Calculated properties

r²SCAN predicts that Gd₆PuO₁₂ (space group #148) has an energy above hull of 0.0 meV/atom, a cohesive energy of 6.82 eV/atom, a density of 8.27 g/cm³ and a formation energy with spin-orbit coupling of -3.605 eV/atom.

r²SCAN+rVV10 gives YInSe₃ (space group #160) an energy above hull of 29 meV/atom, a cohesive energy of 4.42 eV/atom and a density of 5.06 g/cm³.

r²SCAN+rVV10 gives Tl₄I₃F (space group #71) an energy above hull of 61 meV/atom, a cohesive energy of 2.79 eV/atom, a density of 6.69 g/cm³ and a formation energy with spin-orbit coupling of -0.869 eV/atom.

r²SCAN predicts that CsWSbO₆ (space group #46) has an energy above hull of 0.0 meV/atom, a cohesive energy of 5.25 eV/atom, a density of 6.45 g/cm³ and a formation energy with spin-orbit coupling of -2.097 eV/atom.

r²SCAN gives benitoite (BaTiSi₃O₉) an energy above hull of 0.0 meV/atom, a cohesive energy of 6.51 eV/atom and a density of 3.66 g/cm³. In experiments on it, the density is 3.6 g/cm³ (benitoite).

r²SCAN+rVV10 predicts that NH₄Zn(HPO₄)(H₂PO₄) (space group #14) has an energy above hull of 3 meV/atom, a cohesive energy of 4.32 eV/atom and a density of 2.51 g/cm³.

r²SCAN gives Ca2P2Se6 (space group P21/c) an energy above hull of 0.0 meV/atom, a cohesive energy of 3.67 eV/atom and a density of 4.04 g/cm³.

r²SCAN predicts that Na₃ScNp₂S₆ (space group #12) has an energy above hull of 13 meV/atom, a cohesive energy of 4.75 eV/atom, a density of 4.74 g/cm³ and a formation energy with spin-orbit coupling of -1.887 eV/atom.

r²SCAN+rVV10 predicts that KNa₂SbSe₄ (space group #121) has an energy above hull of 13 meV/atom, a cohesive energy of 3.02 eV/atom, a density of 3.58 g/cm³ and a formation energy with spin-orbit coupling of -0.916 eV/atom.

r²SCAN+rVV10 gives DyTmAg2Te4 (space group Cmm2) (remark: 4f levels left out) an energy above hull of 0.0 meV/atom, a density of 7.65 g/cm³ and a formation energy with spin-orbit coupling of -1.051 eV/atom.

r²SCAN+U predicts that Co5Mn3O16 (space group Cm) has an energy above hull of 150 meV/atom and a density of 5.15 g/cm³.

r²SCAN+rVV10 gives Y₄MnSe₇ (space group #8) an energy above hull of 22 meV/atom, a cohesive energy of 5.27 eV/atom and a density of 5.38 g/cm³.

r²SCAN predicts that Fr₂Ga₃ (space group #139) has an energy above hull of 10 meV/atom, a density of 6.34 g/cm³ and a formation energy with spin-orbit coupling of -0.162 eV/atom.

r²SCAN+rVV10 predicts that Tl5At2F3 (space group C2/m) has an energy above hull of 32 meV/atom, a density of 8.81 g/cm³ and a formation energy with spin-orbit coupling of -1.229 eV/atom.

r²SCAN+U gives TlBaMoF₆ (space group #163) an energy above hull of 56 meV/atom, a density of 5.66 g/cm³ and a formation energy with spin-orbit coupling of -3.019 eV/atom.

r²SCAN+rVV10 predicts that CsKNaCl3 (space group P21/m) has an energy above hull of 38 meV/atom, a cohesive energy of 3.35 eV/atom and a density of 2.69 g/cm³.

r²SCAN+rVV10 gives C₉H₁₄N₂O₆ (space group #4) an energy above hull of 175 meV/atom, a cohesive energy of 4.65 eV/atom and a density of 1.57 g/cm³.

r²SCAN+rVV10 predicts that Cs₃OCl (space group #62) has an energy above hull of 0.0 meV/atom, a cohesive energy of 2.97 eV/atom and a density of 4.50 g/cm³.

r²SCAN gives Nb2VO6 (space group P42/mnm) an energy above hull of 0.0 meV/atom, a cohesive energy of 6.67 eV/atom and a density of 5.37 g/cm³.

r²SCAN+rVV10 gives RbSbS₆ (space group #14) an energy above hull of 5 meV/atom, a cohesive energy of 3.19 eV/atom, a density of 3.02 g/cm³ and a formation energy with spin-orbit coupling of -0.430 eV/atom.

r²SCAN predicts that YAuOSe (space group #4) has an energy above hull of 86 meV/atom, a cohesive energy of 5.31 eV/atom, a density of 7.05 g/cm³ and a formation energy with spin-orbit coupling of -2.074 eV/atom.

r²SCAN predicts that CaGaTaO₅ (space group #15) has an energy above hull of 6 meV/atom, a cohesive energy of 6.32 eV/atom, a density of 5.94 g/cm³ and a formation energy with spin-orbit coupling of -2.932 eV/atom.

r²SCAN+rVV10 gives WMoTe2Se2 (space group P3m1) an energy above hull of 53 meV/atom, a cohesive energy of 4.54 eV/atom, a density of 8.33 g/cm³ and a formation energy with spin-orbit coupling of -0.390 eV/atom.

r²SCAN+rVV10 gives Ag2In2SiSe6 (space group Cc) an energy above hull of 0.0 meV/atom, a cohesive energy of 3.49 eV/atom and a density of 5.58 g/cm³. When it is measured, the density is 5.5941 g/cm³ (monoclinic, calculated from X-ray cell).